ZnSb2F12 (P-1, triclinic) by HSE06 -> theoretical band gap 6.57 eV
YGG (Y3Ga5O12), based on the r2SCAN crystal structure by DD-r²SCANH with spin-orbit coupling -> theoretical band gap 6.59 eV [experimental value: band gap = 6.6 eV (garnet, 298 K)]
Sr2AgCd2V3O12 (I41/acd, tetragonal) by HSE06 -> theoretical band gap 4.01 eV
Ag5Au3S4 (P1, triclinic) by r²SCAN -> theoretical band gap 1.28 eV